Computed values

- TaNb5AsBi5 in Imm2, #44: MACE-MPA-0 (machine-learned potential) volume of the unit cell 529.9 Å³, number of formula units Z 2, volume per atom 22.08 Å³
- ScPS4 in I-4: r2SCAN (remark: doubtful: it relaxed to a cell whose proportions differ from the given one's by over 8%) volume of the unit cell 293.0 Å³, number of atoms in the cell 12, volume per atom 24.42 Å³
- L12 Pt3In in Pm-3m: HSE06 volume of the unit cell 64.25 Å³, number of atoms in the cell 4
- InGa3Se4 in P3m1: PBE+D3(BJ) volume of the unit cell 206.0 Å³, number of formula units Z 1, volume per atom 25.74 Å³
- HfZr2In in P4/mmm, #123: r2SCAN volume of the unit cell (4 atoms) 87.95 Å³
- BePb3S4 in C2/m, #12: GAM volume of the unit cell (Z = 2) 466.8 Å³
- Rb2AuBi in Cmcm: PET-OMat-S (machine-learned potential) volume of the unit cell 664.6 Å³, number of formula units Z 4
- GeSi3 in P3m1, #156: PBEsol volume of the unit cell 82.47 Å³, number of formula units Z 1